* V$_{3}$MgCs$_{2}$F$_{12}$ [C2/m, monoclinic]: r2SCAN+U unit cell volume 567.4 Å³, number of atoms in the cell 36
* HfInSbS$_{5}$ [P2$_{1}$/m, monoclinic]: r2SCAN+rVV10 unit cell volume (Z = 8) 1508 Å³
* AlB$_{2}$As$_{3}$ [P$\bar{6}$m2, hexagonal]: PBE+D3(BJ) unit cell volume (12 atoms) 210.6 Å³
* zinc monoselenide (ZnSe) [Cmc2$_{1}$, orthorhombic]: GGA-PBEsol unit cell volume 178.9 Å³, number of atoms in the cell 8, volume per atom 22.36 Å³